Calculated properties

formula  space group  theory  result
Cs4TiS4  P42/nmc  r2SCAN+rVV10  volume 36 Å³ per atom
cubic SrF2  Fm-3m  DFT-r2SCAN  distance to the next valence band 0.00 eV
Tb₁₀Si₃Sb₃  P6̄2m, hexagonal  r2SCAN+rVV10  shear modulus 48 GPa; Young's modulus 120 GPa
HgZn₃STe₃  Amm2, orthorhombic  SevenNet-0 (machine-learned potential)  lowest optical phonon at the zone centre (negative if imaginary) 23.98 cm⁻¹